Calculated properties

At the r²SCAN level, CuGa2Te4 (C2) shows a unit-cell volume of 410.0 Å³ and a number of formula units Z of 2. According to r²SCAN, ordered In0.2Ga0.2Al0.6Sb (R3m) has a unit-cell volume (hexagonal axes) of 914.9 Å³, a number of atoms in the cell of 30 and a volume per atom of 30.50 Å³. At the r2SCAN+U level, NaBaPuCl6 (P-31c) shows a unit-cell volume (18 atoms) of 581.2 Å³. According to r²SCAN, β-ditantalum nitride has a unit-cell volume (9 atoms) of 119.4 Å³ and a volume per atom of 13.27 Å³. At the PBEsol level, Ba2SrCa7Mg2 (I4mm) shows a unit-cell volume (24 atoms) of 985.2 Å³. According to vdW-DF3-opt2, D019 WIr3 (P63/mmc) has a unit-cell volume of 116.2 Å³, a number of formula units Z of 2 and a volume per atom of 14.52 Å³. According to r²SCAN, MgZn5O6 (P3m1) has a unit-cell volume (12 atoms) of 141.7 Å³. At the r2SCAN+rVV10 level, PbAcSnF7 (R3m) shows a unit-cell volume (hexagonal axes, 30 atoms) of 461.7 Å³. According to PBEsol, Ca3STe2 (I4/mmm) has a unit-cell volume (12 atoms) of 340.9 Å³ and a volume per atom of 28.41 Å³. At the PBE level, GaAlSb2 (Pmn21) shows a unit-cell volume of 239.9 Å³ and a number of formula units Z of 2. At the LDA level, ordered W0.5Mo0.5Te2 (P-6m2) shows a unit-cell volume (6 atoms) of 144.8 Å³ and a volume per atom of 24.13 Å³. At the r²SCAN level, Zr4GaSb (P-6m2) shows a unit-cell volume of 125.5 Å³, a number of formula units Z of 1 and a volume per atom of 20.92 Å³.